{"compound": "Sr2Zn4InGaGe2", "space_group": "Amm2", "method": "HSE", "ΔEf [eV per atom]": -0.4}